Ag₄IClBr₂ (I4̄, #82) | WC | ΔEf -0.35 eV/atom
Ba2MgH6 (Fm-3m) | HSE06 | theoretical E_gap 3.38 eV
Na₃NpPu₃S₈ (R3̄m, #166) | r2SCAN+rVV10 | Nv at 300 K 6.2e+20 cm^-3 | E(VB) − E(VB−1) in the spin channel of the valence-band maximum 0.00 eV | absolute VBM↑–VBM↓ separation 0.07 eV
h-BN-type magnesium monoxide, negative charge carriers (e⁻) | r2SCAN + spin-orbit coupling | Seebeck coefficient α for a doping density of 1e+18/cm³ at 900 K -512 μV/K | Seebeck coefficient α for a doping density of 1e+19/cm³ at 900 K -316 μV/K | Seebeck coefficient α for a doping density of 1e+20/cm³ at 900 K -138 μV/K
ScHf4Zr3 (Pmm2) | r²SCAN | rigidity modulus 54.0 GPa | Young's modulus E 137 GPa | Poisson coefficient 0.27 | density ρ 9.47 g/cm^3 | inverse volume compressibility 98.0 GPa | AU 0.42
In(SeO₃)(OH) (P1̄, #2), Cl_O center, Wyckoff site 2i, x = 0.35, y = 0.88, z = 0.31 | DD-RSH-CAM | (-/+) thermodynamic transition level above the valence band edge 4.46 eV | (-/+) thermodynamic transition level below the conduction band edge 2.42 eV
Mn₂FeTaO₆ (R3, #146) | r2SCAN+U | bandgap pressure coefficient αP -0.2 meV/GPa | theoretical band gap volume deformation potential 0.04 eV | theoretical logarithmic volume derivative of the minimum direct bandgap 0.16 eV | volume scaling exponent of the magnetic moment 0.09 | inverse volume compressibility 180 GPa
germanous oxide (Pca2₁, #29), Mg_Ge center | r2SCAN+rVV10 with HSE06 band edges | zero-phonon line (ZPL) for hole capture at q = -1 1.87 eV | structural relaxation energy after a defect of charge -1 captures a hole 0.50 eV | average phonon energy ⟨ħω⟩ for hole trapping at a defect of charge -1 46 meV | lower bound on the Huang–Rhys factor S for hole capture in charge state -1 10.8 | crossing-point barrier for nonradiative multiphonon hole capture by the center in charge state -1 0.96 eV | luminescence peak if a centre of charge -1 captures a hole radiatively 1.38 eV
ScPt₂Al (Pmmm, #47) | r²SCAN | unscreened free-carrier plasma energy ħω_p 5.85 eV | minimum unscreened ħω_p over polarizations 4.18 eV | position of the lowest plasmon resonance 17.11 eV | plasmonic quality factor −ε1/ε2 at 633 nm 0.30 | solar energy absorption of an opaque layer 40 % | visible transmittance T_vis at a film thickness of 10 nm 34 %
LaScOTe₂ (P4/nmm, #129) | MACE-MPA-0 (machine-learned potential) | volume 26.0 Å3/atom
Tm2CdS4 (Fd-3m) | PBE0 | ΔEf -1.91 eV/atom
CaNi₄Sb₁₂ (Im3̄, #204) | r²SCAN | EFG asymmetry parameter η at the Sb site 0.58 | Sb NQCC (absolute value) 115 MHz | highest NQR transition frequency for Sb 32.6 MHz
LuSc₃H₄O₄Se₄ (Cm, #8) | HSE06 | mean bond length at the Lu site for 3-fold coordination 2.305 Å | mean bond length at the Sc site for 3-fold coordination 2.209 Å
Y₃PbC (Pm3̄m, #221) | r²SCAN | 4d orbital population per Y atom (occupied states) 2.0 | 6s orbital population per Pb atom (occupied states) 1.5 | centre of gravity of the occupied Pb 6s states with respect to the Fermi energy -9.23 eV | 6p orbital population per Pb atom (occupied states) 3.2 | centre of gravity of the occupied Pb 6p states with respect to the Fermi energy -2.55 eV | 2p orbital population per C atom (occupied states) 3.4
Rb₅UO₅ (C2/m, #12) | r2SCAN+U | σ_abs/V for a small spherical nanoparticle in water at λ = 400–700 nm 3.1 μm²/μm³ | σ_abs/V for a small spherical nanoparticle in water at λ = 700–1350 nm 4.5 μm²/μm³
ordered MgSe₀.₇₅S₀.₂₅ (Pmn2₁, #31) | r2SCAN+rVV10 | Mg RMS displacement per axis at 298 K 0.122 Å | Se RMS displacement per axis at 298 K 0.114 Å | S RMS displacement per axis at 298 K 0.111 Å
B2 TiCu | r²SCAN | N(EF) 0.42 per eV per atom
spinel Lu₂CdS₄ | r²SCAN | bandgap pressure coefficient αP -18.1 meV/GPa | theoretical band gap volume deformation potential 1.30 eV | theoretical logarithmic volume derivative of the minimum direct bandgap 1.30 eV | inverse volume compressibility 71.6 GPa
rhombohedral C3S (R3m, #160), -3.6% (101̄0) biaxial strain, out-of-plane dimension fixed | PBEsol | ΔE vs. the undeformed cell 28.77 meV atom⁻¹ | average in-plane normal stress (+ tensile, − compressive) -10.31 GPa
YWN₃ (R3c, #161), uniaxially strained by -3% along [112̄0] | r²SCAN | lowest Γ-point phonon frequency excluding acoustic modes (imaginary reported as negative) 104.3 cm⁻¹ | mean electronic dielectric constant ε∞ 10.75 | orientationally averaged refractive index in the long-wavelength limit 3.279
PbEu₂S₃ (P3̄m1, #164) | r2SCAN+rVV10 | reflectance at a wavelength of 450 nm 21 % | reflectance at a wavelength of 550 nm 21 % | reflectance at a wavelength of 633 nm 22 % | reflectance at a wavelength of 650 nm 22 %
KSb₅S₈ (Pc, #7) | HSE06 | theoretical E_gap 2.20 eV; vs experimental value: optical gap = 1.82 eV (crystalline)
C₁₃H₈Cu₂N₂O₅ (C2/c, #15) | r2SCAN+rVV10 | ΔEf -0.29 eV/atom
Ag₂AuS₂ (I4/mmm, #139) | r2SCAN+rVV10 | D(EF) with spin-orbit interaction 0.21 per eV per atom